Sc3Ni2PdGa3 (P-62m) was studied in r2SCAN meta-GGA, where its bare conduction-electron plasma energy Ep equals 3.93 eV, its smallest principal Drude plasma energy ħω_p equals 2.99 eV, its lowest volume plasmon energy Ep equals 13.05 eV, its percentage of solar radiation absorbed by an opaque slab equals 45 %, its luminous transmittance of a 10 nm thick film equals 18 % and its hyperbolic bandwidth equals 0.00 eV.
Within r2SCAN meta-GGA, AlEr2 (Pnma) is found to have a bare conduction-electron plasma energy Ep of 2.62 eV, a smallest principal Drude plasma energy ħω_p of 2.31 eV, a lowest volume plasmon energy Ep of 13.45 eV, a negative of the ratio of the real to the imaginary part of the permittivity at 633 nm of 0.03, a percentage of solar radiation absorbed by an opaque slab of 43 % and a luminous transmittance of a 10 nm thick film of 26 %.
Pd12ZnAl3 (P4/mmm) was studied in r2SCAN meta-GGA, where its bare conduction-electron plasma energy Ep equals 5.04 eV, its smallest principal Drude plasma energy ħω_p equals 4.60 eV, its negative of the ratio of the real to the imaginary part of the permittivity at 633 nm equals 0.07, its percentage of solar radiation absorbed by an opaque slab equals 35 %, its luminous transmittance of a 10 nm thick film equals 17 % and its hyperbolic bandwidth equals 0.00 eV.
Within r2SCAN meta-GGA, IrNiZr2 (Amm2) is found to have a bare conduction-electron plasma energy Ep of 4.17 eV, a smallest principal Drude plasma energy ħω_p of 3.53 eV, a lowest volume plasmon energy Ep of 14.44 eV, a negative of the ratio of the real to the imaginary part of the permittivity at 633 nm of 0.03, a percentage of solar radiation absorbed by an opaque slab of 41 % and a luminous transmittance of a 10 nm thick film of 22 %.
Within r2SCAN meta-GGA, Mg2PdAl3 (P63/mmc) is found to have a bare conduction-electron plasma energy Ep of 5.34 eV, a smallest principal Drude plasma energy ħω_p of 4.97 eV, a lowest volume plasmon energy Ep of 15.31 eV, a negative of the ratio of the real to the imaginary part of the permittivity at 633 nm of 0.40, a percentage of solar radiation absorbed by an opaque slab of 32 % and a luminous transmittance of a 10 nm thick film of 15 %.
Y2ScCu (P4mm) was studied in r2SCAN meta-GGA, where its bare conduction-electron plasma energy Ep equals 2.92 eV, its smallest principal Drude plasma energy ħω_p equals 1.84 eV, its lowest volume plasmon energy Ep equals 12.18 eV, its negative of the ratio of the real to the imaginary part of the permittivity at 633 nm equals 0.26, its percentage of solar radiation absorbed by an opaque slab equals 43 % and its luminous transmittance of a 10 nm thick film equals 33 %.
CaSbAs (Cmcm) was studied in r2SCAN+rVV10, where its bare conduction-electron plasma energy Ep equals 5.13 eV, its smallest principal Drude plasma energy ħω_p equals 1.45 eV, its lowest volume plasmon energy Ep equals 15.08 eV, its negative of the ratio of the real to the imaginary part of the permittivity at 633 nm equals 0.89 and its percentage of solar radiation absorbed by an opaque slab equals 39 %.
ZrPd5Au6 (Immm) was studied in r2SCAN meta-GGA, where its bare conduction-electron plasma energy Ep equals 4.00 eV, its smallest principal Drude plasma energy ħω_p equals 3.84 eV, its negative of the ratio of the real to the imaginary part of the permittivity at 633 nm equals 0.24, its percentage of solar radiation absorbed by an opaque slab equals 38 %, its luminous transmittance of a 10 nm thick film equals 22 % and its hyperbolic bandwidth equals 0.00 eV.
InRhPt2 (P4/mmm) was studied in r2SCAN meta-GGA, where its bare conduction-electron plasma energy Ep equals 5.90 eV, its smallest principal Drude plasma energy ħω_p equals 5.36 eV, its lowest volume plasmon energy Ep equals 22.60 eV, its negative of the ratio of the real to the imaginary part of the permittivity at 633 nm equals 0.05, its percentage of solar radiation absorbed by an opaque slab equals 35 % and its luminous transmittance of a 10 nm thick film equals 17 %.
Within r2SCAN meta-GGA, AuRhV (Cmcm) is found to have a bare conduction-electron plasma energy Ep of 4.55 eV, a smallest principal Drude plasma energy ħω_p of 3.06 eV, a lowest volume plasmon energy Ep of 10.42 eV, a percentage of solar radiation absorbed by an opaque slab of 38 %, a luminous transmittance of a 10 nm thick film of 12 % and a hyperbolic bandwidth of 0.00 eV.
TaAg2Se4 (P-42m) was studied in r2SCAN+rVV10, where its bare conduction-electron plasma energy Ep equals 2.07 eV, its percentage of solar radiation absorbed by an opaque slab equals 77 %, its luminous transmittance of a 10 nm thick film equals 85 %, its hyperbolic bandwidth equals 0.00 eV and its average interband dielectric loss factor ε″ over the 800–2500 nm band equals 2.2.
CuTa2P (P21/m) was studied in r2SCAN meta-GGA, where its bare conduction-electron plasma energy Ep equals 2.78 eV, its smallest principal Drude plasma energy ħω_p equals 2.48 eV, its lowest volume plasmon energy Ep equals 20.57 eV, its percentage of solar radiation absorbed by an opaque slab equals 44 %, its luminous transmittance of a 10 nm thick film equals 21 % and its hyperbolic bandwidth equals 0.00 eV.
Within r2SCAN meta-GGA, PtIr6Rh (P4/mmm) is found to have a bare conduction-electron plasma energy Ep of 8.62 eV, a smallest principal Drude plasma energy ħω_p of 8.26 eV, a negative of the ratio of the real to the imaginary part of the permittivity at 633 nm of 0.78, a percentage of solar radiation absorbed by an opaque slab of 19 %, a luminous transmittance of a 10 nm thick film of 10 % and a hyperbolic bandwidth of 0.00 eV.
Nb4AuSnC2 (P-6m2) was studied in r2SCAN meta-GGA, where its bare conduction-electron plasma energy Ep equals 3.72 eV, its smallest principal Drude plasma energy ħω_p equals 1.52 eV, its lowest volume plasmon energy Ep equals 17.60 eV, its negative of the ratio of the real to the imaginary part of the permittivity at 633 nm equals 0.11, its percentage of solar radiation absorbed by an opaque slab equals 40 % and its luminous transmittance of a 10 nm thick film equals 27 %.
SnPt2Y (P21/m) was studied in r2SCAN meta-GGA, where its bare conduction-electron plasma energy Ep equals 4.43 eV, its smallest principal Drude plasma energy ħω_p equals 3.19 eV, its lowest volume plasmon energy Ep equals 13.27 eV, its negative of the ratio of the real to the imaginary part of the permittivity at 633 nm equals 0.12, its percentage of solar radiation absorbed by an opaque slab equals 39 % and its luminous transmittance of a 10 nm thick film equals 26 %.
Within r2SCAN meta-GGA, Ta5Nb6Sb (Immm) is found to have a bare conduction-electron plasma energy Ep of 4.25 eV, a smallest principal Drude plasma energy ħω_p of 3.48 eV, a lowest volume plasmon energy Ep of 21.03 eV, a negative of the ratio of the real to the imaginary part of the permittivity at 633 nm of 0.31, a percentage of solar radiation absorbed by an opaque slab of 36 % and a luminous transmittance of a 10 nm thick film of 26 %.
Within r2SCAN meta-GGA, Ga8PdMg2 (P4/mmm) is found to have a bare conduction-electron plasma energy Ep of 7.38 eV, a smallest principal Drude plasma energy ħω_p of 6.57 eV, a lowest volume plasmon energy Ep of 13.98 eV, a negative of the ratio of the real to the imaginary part of the permittivity at 633 nm of 1.1, a percentage of solar radiation absorbed by an opaque slab of 17 % and a luminous transmittance of a 10 nm thick film of 12 %.
Within r2SCAN meta-GGA, AuRhNbTa (P4mm) is found to have a bare conduction-electron plasma energy Ep of 4.14 eV, a smallest principal Drude plasma energy ħω_p of 2.88 eV, a lowest volume plasmon energy Ep of 14.42 eV, a percentage of solar radiation absorbed by an opaque slab of 42 %, a luminous transmittance of a 10 nm thick film of 16 % and a hyperbolic bandwidth of 0.00 eV.
Within r2SCAN meta-GGA, GaCu5La6 (Cmmm) is found to have a bare conduction-electron plasma energy Ep of 3.62 eV, a smallest principal Drude plasma energy ħω_p of 3.50 eV, a lowest volume plasmon energy Ep of 11.38 eV, a negative of the ratio of the real to the imaginary part of the permittivity at 633 nm of 0.18, a percentage of solar radiation absorbed by an opaque slab of 40 % and a luminous transmittance of a 10 nm thick film of 27 %.
Within r2SCAN meta-GGA, AgIrY2 (P4/mmm) is found to have a bare conduction-electron plasma energy Ep of 5.62 eV, a smallest principal Drude plasma energy ħω_p of 5.49 eV, a lowest volume plasmon energy Ep of 11.87 eV, a negative of the ratio of the real to the imaginary part of the permittivity at 633 nm of 0.37, a percentage of solar radiation absorbed by an opaque slab of 40 % and a luminous transmittance of a 10 nm thick film of 46 %.
Within r2SCAN meta-GGA, Ba3Pt4In2Ga2 (P-3m1) is found to have a bare conduction-electron plasma energy Ep of 3.98 eV, a smallest principal Drude plasma energy ħω_p of 3.10 eV, a lowest volume plasmon energy Ep of 9.93 eV, a negative of the ratio of the real to the imaginary part of the permittivity at 633 nm of 0.24, a percentage of solar radiation absorbed by an opaque slab of 41 % and a luminous transmittance of a 10 nm thick film of 33 %.
Within r2SCAN meta-GGA, AlAu4Mg3 (P4/mmm) is found to have a bare conduction-electron plasma energy Ep of 8.24 eV, a smallest principal Drude plasma energy ħω_p of 7.97 eV, a lowest volume plasmon energy Ep of 15.05 eV, a negative of the ratio of the real to the imaginary part of the permittivity at 633 nm of 1.6, a percentage of solar radiation absorbed by an opaque slab of 17 % and a luminous transmittance of a 10 nm thick film of 19 %.
Within r2SCAN meta-GGA, ZnPt4Ba2Ge3 (P-4m2) is found to have a bare conduction-electron plasma energy Ep of 4.25 eV, a smallest principal Drude plasma energy ħω_p of 3.35 eV, a lowest volume plasmon energy Ep of 12.51 eV, a negative of the ratio of the real to the imaginary part of the permittivity at 633 nm of 0.23, a percentage of solar radiation absorbed by an opaque slab of 41 % and a luminous transmittance of a 10 nm thick film of 32 %.
Within r2SCAN meta-GGA, VMnCo4Si2 (R-3m) is found to have a bare conduction-electron plasma energy Ep of 2.34 eV, a smallest principal Drude plasma energy ħω_p of 2.17 eV, a lowest volume plasmon energy Ep of 21.13 eV, a percentage of solar radiation absorbed by an opaque slab of 49 %, a luminous transmittance of a 10 nm thick film of 22 % and a hyperbolic bandwidth of 0.00 eV.